crystal  symmetry  functional  remark  result
Y$_2$CSe  R$\bar{3}$m  r2SCAN  -  second-order elastic constant C$_{11}$ 200 GPa; second-order elastic constant C$_{12}$ 56.3 GPa; second-order elastic constant C$_{13}$ 54.2 GPa; second-order elastic constant C$_{33}$ 200 GPa; second-order elastic constant C$_{44}$ 76.9 GPa; second-order elastic constant C$_{14}$ 12.4 GPa
Sr2(SO3)(SO4)  Cm  r2SCAN  -  second-order elastic constant C$_{44}$ 38.4 GPa; second-order elastic constant C$_{55}$ 29.7 GPa; second-order elastic constant C$_{66}$ 7.6 GPa; second-order elastic constant C$_{15}$ 3.8 GPa; second-order elastic constant C$_{25}$ 14.1 GPa; second-order elastic constant C$_{35}$ 8.4 GPa
Y$_2$SnGe$_2$  P4/mbm  r2SCAN  elastically unstable  second-order elastic constant C$_{11}$ 45.8 GPa; second-order elastic constant C$_{12}$ 128 GPa; second-order elastic constant C$_{13}$ 47.4 GPa; second-order elastic constant C$_{33}$ 146 GPa; second-order elastic constant C$_{44}$ 21.2 GPa; second-order elastic constant C$_{66}$ 12.7 GPa
ScMg$_2$Zn$_3$  P$\bar{3}$m1  r2SCAN  -  second-order elastic constant C$_{11}$ 142 GPa; second-order elastic constant C$_{12}$ 36.5 GPa; second-order elastic constant C$_{13}$ 24.4 GPa; second-order elastic constant C$_{33}$ 148 GPa; second-order elastic constant C$_{44}$ 29.8 GPa; second-order elastic constant C$_{14}$ 21.5 GPa
NbS2Br2  C2/m  r2SCAN+rVV10  -  second-order elastic constant C$_{46}$ -0.3 GPa
SrRh$_2$O$_4$  Pmmn  r2SCAN  -  second-order elastic constant C$_{44}$ 43.0 GPa; second-order elastic constant C$_{55}$ 72.2 GPa; second-order elastic constant C$_{66}$ 24.3 GPa
YNb$_3$S$_6$  P6$_3$/mcm  r2SCAN  -  second-order elastic constant C$_{11}$ 190 GPa; second-order elastic constant C$_{12}$ 56.7 GPa; second-order elastic constant C$_{13}$ 46.3 GPa; second-order elastic constant C$_{33}$ 155 GPa; second-order elastic constant C$_{44}$ 49.9 GPa
Y2Hf2N3  C2/m  r2SCAN  -  second-order elastic constant C$_{44}$ 128 GPa; second-order elastic constant C$_{55}$ 107 GPa; second-order elastic constant C$_{66}$ 120 GPa; second-order elastic constant C$_{15}$ 49.6 GPa; second-order elastic constant C$_{25}$ -4.3 GPa; second-order elastic constant C$_{35}$ 15.3 GPa
CsTmCoS$_3$  Cmcm  r2SCAN+rVV10  -  second-order elastic constant C$_{44}$ 13.0 GPa; second-order elastic constant C$_{55}$ 28.1 GPa; second-order elastic constant C$_{66}$ 19.6 GPa
Hf$_3$Rh$_2$Ir  P$\bar{3}$m1  r2SCAN  -  second-order elastic constant C$_{11}$ 261 GPa; second-order elastic constant C$_{12}$ 177 GPa; second-order elastic constant C$_{13}$ 155 GPa; second-order elastic constant C$_{33}$ 272 GPa; second-order elastic constant C$_{44}$ 18.7 GPa; second-order elastic constant C$_{14}$ 26.8 GPa
Sr$_2$Ni$_4$ZnAs$_3$  P$\bar{4}$m2  r2SCAN  -  second-order elastic constant C$_{11}$ 175 GPa; second-order elastic constant C$_{12}$ 43.7 GPa; second-order elastic constant C$_{13}$ 78.6 GPa; second-order elastic constant C$_{33}$ 151 GPa; second-order elastic constant C$_{44}$ 56.0 GPa; second-order elastic constant C$_{66}$ 32.8 GPa
NiTiVS$_4$  Cm  r2SCAN  -  second-order elastic constant C$_{44}$ 68.4 GPa; second-order elastic constant C$_{55}$ 59.1 GPa; second-order elastic constant C$_{66}$ 39.7 GPa; second-order elastic constant C$_{15}$ -8.9 GPa; second-order elastic constant C$_{25}$ 5.9 GPa; second-order elastic constant C$_{35}$ 6.1 GPa